DFT results

## Si3C (P-4m2), at 300 K
r²SCAN results
median free path (heat carriers): 170 nm
median speed (heat carriers): 5.1 km/s
median lifetime (heat carriers): 32 ps

## Ba2CoGa (R3m, No. 160)
vdW-DF-cx results
remark: doubtful
mean Fermi velocity: 2.308 10⁵ m/s

## Y3NiIn2Ga3 (P-62m, No. 189)
r²SCAN results
remark: metallic, and in good metals electrons carry most of the heat
bulk over shear modulus: 1.76
longitudinal sound speed: 4.45 km/s
transverse sound speed: 2.53 km/s
mean sound speed: 2.81 km/s
Debye temperature: 302 K
minimum lattice thermal conductivity: 0.69 W/(m K)

## Rb3CuI2 (Immm, No. 71)
HSE03 results
bulk modulus: 9 GPa

## Ag3HfF9 (Cc, No. 9)
r²SCAN results
field gradient Vzz (Hf): 9.22 ×10²¹ V/m²
field gradient's asymmetry (Hf): 0.22
quadrupole coupling size (Hf): 752 MHz
highest NQR line (Hf): 160 MHz

## Rh4Zn3Sn (Im-3m, No. 229), spin-orbit: if heavy
Ziman's formula (on r2SCAN's electron-phonon coupling, with PBEsol's spin-orbit correction) results
rise of the phonon-limited resistivity with temperature at 300 K in r2SCAN, with any correction for spin-orbit coupling: 0.357 % per K

## NiPb (P4/nmm)
r²SCAN results
bulk modulus: 41 GPa

## Sr2B2S5 (P1, No. 1)
r²SCAN results
remark: signs depend on the cell's orientation
second-harmonic coefficient (d16): -1.82 pm/V
second-harmonic coefficient (d31): -1.74 pm/V
second-harmonic coefficient (d14): -0.92 pm/V
second-harmonic coefficient (d11): -0.86 pm/V

## orthorhombic Pd7Se4(110)/hexagonal Ti2GaC(0001)
r2SCAN+rVV10 results
work of separation: 4.39 J/m²
shortest distance across: 2.56 Å
contact potential: 0.497 eV

## V5Ru2Rh (I4/mmm, No. 139)
r²SCAN results
interband ε2 (0.5 eV): 101
interband ε2 (0.75 eV): 57
interband ε2 (1 eV): 48
interband ε2 (1.25 eV): 44
interband ε2 (1.5 eV): 36
interband ε2 (2 eV): 37

## ZrVB4 (P6/mmm, No. 191)
r²SCAN results
mean Bader charge (Zr): 1.58 e
mean Bader charge (V): 1.34 e
mean Bader charge (B): -0.73 e

## amorphous Ba16.5Al14.4Hf10.3O58.8
r2SCAN+rVV10 results
remark: a learned potential made the glass
density: 5.503 g/cm³
Young's modulus: 70.263 GPa
mean coordination of the cations: 5.629
mean bond length: 2.351 Å
formation energy: -3.360 eV/atom

## B1 SrTe, v_Te defect
r2SCAN+rVV10 with HSE06 band edges results
remark: further charges may be stable
zero phonon line (electron capture at charge +2): 1.43 eV
relaxation energy (electron capture at charge +2): 0.40 eV
mean phonon energy (electron capture at charge +2): 14 meV
lower bound on the Huang Rhys factor (electron capture at charge +2): 28.5
classical barrier to nonradiative capture (electron capture at charge +2): 0.67 eV
emission peak if radiative (electron capture at charge +2): 1.03 eV

## SrBiO3 (C2/m, No. 12), conduction electrons
r2SCAN + spin-orbit coupling results
remark: The undoped crystal's own electrons and holes change the coefficient by 10 μV/K or more up to 10¹⁸ per cm³ at 600 K and up to 10¹⁹ at 900 K, and the second set's often at heavier doping and lower temperature too. Those values hang on the gap, and on giving electrons and holes the same relaxation time. r2SCAN usually makes a gap too narrow. HSE06 gives these bands a gap of 0.97 eV
Seebeck coefficient at 300 K (doping 1e+18 per cm³): -376 μV/K
Seebeck coefficient at 300 K (doping 1e+19 per cm³): -191 μV/K
Seebeck coefficient at 300 K (doping 1e+20 per cm³): -77 μV/K
Seebeck coefficient at 300 K (doping 1e+21 per cm³): -32 μV/K

## SrGeS3 (C2/m, No. 12)
HSE06 results
theoretical least direct gap: 3.30 eV
theoretical band gap with spin-orbit coupling: 2.98 eV

## Ti3Ir3Ge2Si (P-62m, No. 189)
PET-OMat-S (machine-learned potential) results
bulk modulus: 195 GPa